DFT results

orthorhombic MgCs₂GeS₄ [No. 70] | r²SCAN+rVV10 | electron effective mass along b: 0.79 m0 | me*[100]: 0.87 m0 | me*[001]: 1.5 m0
monoclinic Zr₂Na₃KSe₆ [No. 12] | r²SCAN+rVV10 shifted to the HSE06 gap | refractive index (589 nm, nearly ⊥ ab plane): 2.77 | real part of the refractive index for E ∥ b at 589 nm: 2.93 | RI at 589 nm (vibration direction 5° from a): 3.02
monoclinic Sc₆As₂TeSe₃ [No. 12] | r²SCAN | elastic tensor component C44: 75.0 GPa | elastic tensor component C55: 44.1 GPa | elastic tensor component C66: 40.1 GPa | elastic tensor component C15: 14.2 GPa | elastic tensor component C25: -8.7 GPa | elastic tensor component C35: -5.1 GPa
rhombohedral ScLa₄Te₅ [No. 166] | r²SCAN+rVV10 | absorption cross section per unit volume of a small sphere in water from 400 to 700 nm: 18 μm²/μm³ | absorption cross section per unit volume of a small sphere in water from 700 to 1350 nm: 23 μm²/μm³
shcherbinaite (vanadia), point defect S_O, Wyckoff position 4e (0.25, 0.1, 0.49), at the chemical potential limit most favorable to the defect | r²SCAN+rVV10 with HSE06 band edges (remark: further charges may be stable) | charge-state +4 formation energy (EF at the VB maximum): -4.69 eV | charge-state +3 formation energy (EF at the VB maximum): -2.35 eV | charge-state +1 formation energy (EF at the VB maximum): 2.59 eV | charge-state 0 formation energy (EF at the VB maximum): 4.31 eV
tetragonal Bi₄Cu₂YLa [No. 99] | r²SCAN+rVV10 | Bader volume averaged over La sites: 23.3 Å3 | Bader volume averaged over Y sites: 17.1 Å3 | Bader volume averaged over Cu sites: 16.1 Å3 | Bader volume averaged over Bi sites: 32.5 Å3
Mg3Cd2BeSe6 [P3m1] | PBEsol | Debye temperature from elastic constants: 212.4 K
triclinic C₂₀H₆F₁₂O₁₂S₄ [No. 2] | r²SCAN+rVV10 | E_form: -0.83 eV atom⁻¹
monoclinic Ni₃Te₂ [No. 11] | r²SCAN | NN Ni–Te separation: 2.49 Å | smallest nickel–nickel separation d_min: 2.58 Å
CeRh2B2C [I4/mmm] | r²SCAN | NN B–C separation: 1.50 Å | NN Rh–B separation: 2.18 Å | NN Ce–C separation: 2.72 Å
monoclinic ErTbK₂Te₄ [No. 10] | r²SCAN+rVV10 | hole effective mass along the a axis: 0.37 m0 | b-axis hole effective mass: 0.37 m0 | hole effective mass perpendicular to the ab plane: 2.2 m0
cubic PbZr₃Ca₄O₁₂ [No. 229] | MACE-MPA-0 (machine-learned potential) | Voigt–Reuss–Hill shear modulus: 70.92 GPa | Young's modulus (Voigt–Reuss–Hill average): 183.9 GPa | C11: 298.1 GPa | C12: 77.35 GPa | C44: 52.35 GPa | Hill-averaged Poisson ratio: 0.297
tetragonal MnNaK₂Cl₆ [No. 87] | r²SCAN+U+rVV10 | ab-plane effective electron mass: 6.7 m0 | me*[001]: 18 m0
monoclinic Ga₇Mg₁₆TlP₈N₃₂ (110) surface [No. 8] | r²SCAN | surface energy σ: 1.44 J m⁻²
hexagonal Zr₄GaN₂S [No. 187] | r²SCAN (remark: metallic, and in good metals electrons carry most of the heat) | electronic contribution to the thermal conductivity at 300 K (Wiedemann–Franz law): 20 W/mK | Pugh's ratio B/G: 1.80 | longitudinal elastic wave velocity (vl): 6.60 km s⁻¹ | shear sound velocity: 3.73 km s⁻¹ | mean sound velocity vm: 4.14 km s⁻¹ | ΘD: 494 K | lower limit of lattice thermal conductivity: 1.3 W/mK
a-Al₂₁.₁B₁₀.₂Si₇.₈O₅₇.₉N₃ | r²SCAN+rVV10 (remark: a learned potential made the glass) | volumetric mass density: 2.650 g/cc | modulus of elasticity in tension: 97.911 GPa | average number of nearest neighbors per cation: 3.996 | average bond length: 1.687 Å | E_form: -2.857 eV atom⁻¹
orthorhombic AuAgCs₂ [No. 38] | r²SCAN | main component Vzz of the EFG tensor at Ag: 8.49 ×10²¹ V/m² | ηQ(Ag): 0.81
cubic scandium(III) oxide [No. 206], Hᵢ–V_O complex | r²SCAN | metastable trap level Et − Ev (3+/2+): 2.49 eV
trigonal MgPbSrH₆ [No. 156] | PET-MAD-S 1.6 (machine-learned potential) | C44: 16.83 GPa | Hill-averaged Poisson ratio: 0.274 | vL (polycrystal): 3.340 km s⁻¹ | shear sound speed (polycrystalline): 1.864 km s⁻¹ | Debye temperature from elastic constants: 263.4 K
cubic MgBa₃N [No. 221] | PBEsol (remark: without LO-TO splitting) | highest Γ-point phonon frequency: 130 1/cm
CdIn2Se4 [P-42m] | r²SCAN+rVV10 | NN In–Se separation: 2.60 Å | NN Cd–Se separation: 2.64 Å
hexagonal Cd₃RhY₁₀ [No. 194] | r²SCAN | Bader volume averaged over Rh sites: 37.5 Å3 | Bader volume averaged over Cd sites: 39.0 Å3
cubic AlCuPtPd [No. 216] | r²SCAN | E_form: -0.69 eV atom⁻¹
hexagonal Pb₃Zr₅ (11-22) surface [No. 193] | r²SCAN+rVV10 | surface energy σ: 1.60 J m⁻²
rhombohedral Tl₃Na₃GeI₈ [No. 166] | r²SCAN+rVV10 | Bader volume averaged over Na sites: 10.2 Å3 | Bader volume averaged over Tl sites: 33.6 Å3 | Bader volume averaged over Ge sites: 20.1 Å3 | Bader volume averaged over I sites: 51.3 Å3
cubic Ir₅PdS₈ [No. 216] | r²SCAN | total DOS at the Fermi energy calculated with SOC: 0.47 per eV per atom
triclinic copper(II) selenate [No. 2] | r²SCAN | magnetization M: 0.00 μ_B/atom
orthorhombic NbNaKOF₅ [No. 33], at a temperature of 300 K | r²SCAN | ω at 50% κph accumulation: 36 1/cm | ω at 90% κph accumulation: 111 1/cm
cubic Co₄IrHf [No. 216] | r²SCAN (remark: doubtful: the average over energy may be far from the value at the Fermi level itself, and can even change the other way) | D(E) averaged from about 0.2 eV below to about 0.2 eV above EF: 0.867 states/eV per atom | spin polarization near EF: -44.27 %
tetragonal Sn₂RhBaGe [No. 107] | r²SCAN | (ρλ)_max (worst transport axis): 25.3 ×10⁻¹⁶ Ω m²
CaRuCoSi2 [I-4m2] | LAK | V/N: 16.2 Å3/atom
NaV(SO4)F2 [P21/c] | r²SCAN+U | ρ_calc: 2.96 g/cc | energy relative to competing phases: 6 meV per atom